First-principles data

KSr2IrH8 (space group P-3m1, trigonal) by DFT (r2SCAN) → ΔE_f -0.57 eV atom⁻¹
Y6PdPtZn4 (space group Pmmm), 1 + 1 superlattice by v2-sregTM → calculated band-gap energy 0.00 eV
CuAlSeS (space group Cc, monoclinic) by DFT (r2SCAN) → bulk elastic modulus 80 GPa
Ti6IrPd (space group I4/mmm, tetragonal) by DFT (r2SCAN) → bandwidth of hyperbolic dispersion 0.00 eV, mean imaginary part of the interband dielectric function from 800 to 2500 nm 47
ZrNiPt (space group Cmcm) by DFT (r2SCAN) → ΔE_f -0.81 eV atom⁻¹
monoclinic zirconia (space group P21/c, monoclinic), hafnium–carbon defect pair (Hf_Zr–C_O) by hybrid DFT (HSE06) → E_b (isolated defects minus complex) for Fermi energy at mid-gap -0.03 eV, E_b (isolated defects minus complex) for Fermi energy at the conduction band edge -0.04 eV, E_b (isolated defects minus complex) for neutral defects -0.03 eV
C6H4Cl2MnN2 (space group P21/c, monoclinic) by r2SCAN+rVV10 → closest C–H contact distance 1.08 Å, closest C–N contact distance 1.16 Å, shortest C–C distance 1.38 Å, closest Mn–N contact distance 2.22 Å, closest Mn–Cl contact distance 2.46 Å
Cd3Zn2TeSe4 (space group Imm2, orthorhombic) by HSE06 with spin–orbit coupling → thermopower of the undoped material at 900 K assuming DOS-proportional scattering -670 μV/K
thallium(I) iodate (space group R3m, rhombohedral) by DFT (r2SCAN) → V/N 18.6 Å^3/atom
Mg2Mo3O8 (space group P63mc, hexagonal), indium on the magnesium site (In_Mg) (6-fold site), 1/4 substitution by DFT (r2SCAN) (remark: doubtful: a label or description may not fit the structure that was computed) → lattice parameter a 5.760 Å, lattice parameter c 10.53 Å, avg. dopant–NN distance (6 neighbors) 2.177 Å, change in cell volume per atom 2.138 %
FeCoPdNi (space group P4mm, tetragonal), zinc on the iron site (Zn_Fe), 1/8 substitution by DFT (r2SCAN) → DOS within ~0.4 eV of E_F 0.701 states/eV per atom, spin polarization around the Fermi energy -58.82 %, net spin magnetic moment per cell 45.09 Bohr magnetons, highest spin moment of any atom 3.148 Bohr magnetons
LaSn2(010) slab (space group Cmmm, orthorhombic), terminated by Sn over La by DFT (r2SCAN) → mean in-plane tensile surface stress -1.7 N/m
Rb2SrThS4 (space group P2/m, monoclinic), strontium antisite on the thorium site (Sr_Th) by r2SCAN+rVV10 with HSE06 band edges (remark: further charges may be stable) → (-/2-) CTL above the VBM 1.27 eV, (-/2-) CTL below the CBM 1.94 eV
ordered Mg0.5Zn0.5Zr (space group P4mm, tetragonal) by DFT (r2SCAN) → wavelength of the reflectance dip 480 nm, reflectivity at the dip 54 %
Ta4SiC2 (space group Cmcm, orthorhombic) by DFT (r2SCAN) → abs. cross section per particle volume (small sphere in water, 400–700 nm) 13 μm²/μm³, abs. cross section per particle volume (small sphere in water, 700–1350 nm) 4.2 μm²/μm³
LaCu4P3 (space group P4/nmm, tetragonal), neutral vacant copper site (Va_Cu), copper chemical potential at its upper limit by DFT (r2SCAN) → energy of formation 0.07 eV